Computed values

AgHgInS3SeZn [P1, #1] was studied in DFT (r2SCAN), where its E_coh equals 2.89 eV atom⁻¹.
Al2Te2BrI [P1] was studied in AFQMC, where its E_coh equals 3.233 eV atom⁻¹.
the V-Mo compound V9Mo [C2/m, #12] was studied in DFT (r2SCAN), where its E_coh equals 4.80 eV atom⁻¹ and its density equals 6.76 g cm⁻³.
Within DFT (r2SCAN), Ba6SrCa [Amm2] is found to have an E_coh of 2.02 eV atom⁻¹ and a density of 3.18 g cm⁻³.
Na2MgUSe4 (sodium magnesium uranium selenide) [P2/m, #10] was studied in r2SCAN+rVV10, where its E_coh equals 4.11 eV atom⁻¹ and its density equals 5.33 g cm⁻³.
Within DFT (r2SCAN), the Sr-Zn compound Sr2Zn [C2/m, #12] is found to have an E_coh of 1.80 eV atom⁻¹ and a density of 3.34 g cm⁻³.
Bi6PuO12 (bismuth plutonium oxide) [R-3, #148] was studied in DFT (r2SCAN), where its E_coh equals 4.26 eV atom⁻¹, its density equals 9.16 g cm⁻³ and its SOC-corrected formation energy equals -1.465 eV atom⁻¹.
Within r2SCAN+rVV10, ordered Rb0.5Li0.5NpTe2 [Cmcm, #63] is found to have an E_coh of 4.14 eV atom⁻¹, a density of 6.46 g cm⁻³ and a SOC-corrected formation energy of -1.251 eV atom⁻¹.